Computed values

[DFT (r2SCAN)] LiNiO2 (lithium nickelate) [C2/m]: unit-cell volume = 66.56 Å³, number of formula units Z = 2
[hybrid DFT (HSE06)] Co3Sn2S2 [R-3m]: cell volume V (hexagonal axes) = 343.6 Å³, number of atoms in the cell = 21, volume per atom = 16.36 Å³
[DFT (r2SCAN)] Sr2Ga2Sn3 [C2/m]: unit cell volume (14 atoms) = 381.2 Å³
[hybrid DFT (HSE06)] TmAuW2O8 [P2/c]: conventional cell volume (24 atoms) = 318.5 Å³
[hybrid DFT (HSE06)] Na2HCl [P4/mmm]: cell volume = 78.78 Å³, number of formula units Z = 1
[r2SCAN+U] CaCuGe2O6 [C2/c]: cell volume V (Z = 4) = 478.0 Å³
[r2SCAN+rVV10] CeNI [P4/nmm]: cell volume = 146.8 Å³, number of formula units Z = 2, volume per atom = 24.47 Å³
[OFR2] ZrCu2Ge2 [I4/mmm]: unit cell volume (Z = 2) = 152.1 Å³
[DFT (r2SCAN)] TlIr(PO4)2 [C2/m]: cell volume = 343.4 Å³, number of atoms in the cell = 24
[r2SCAN+rVV10] ZrPt3 [P63/mmc]: unit-cell volume = 129.0 Å³, number of formula units Z = 2
[DFT-PBE] ScInGaN3 [P3m1]: volume of the unit cell (6 atoms) = 69.13 Å³
[PBE+U] Bi3CoO6 [P1]: volume of the conventional unit cell (Z = 1) = 149.4 Å³
[MACE-MPA-0 (machine-learned potential)] MnAl2Pb [P63/mmc]: conventional cell volume = 149.9 Å³, number of formula units Z = 2, volume per atom = 18.74 Å³
[HSE03] Sn3Si2Ge4C3 [Cm]: unit cell volume (24 atoms) = 450.0 Å³
[r2SCAN+rVV10] HgSnAs2 [I-42d]: volume of the conventional unit cell (16 atoms) = 449.4 Å³
[PBEsol+U] PbTiO3 (lead titanium oxide) [R3m]: cell volume V (hexagonal axes) = 184.7 Å³, number of atoms in the cell = 15